DFT results

Within DFT-PBEsol, Co2PtPd (space group P4/mmm) (-0.5% strain applied along the [001] axis) (remark: doubtful) is found to have a MAE per atom (> 0 for easy axis) of 0.313 meV/atom and a magnetocrystalline anisotropy energy density (positive for an easy axis) of 3.923 MJ/m³.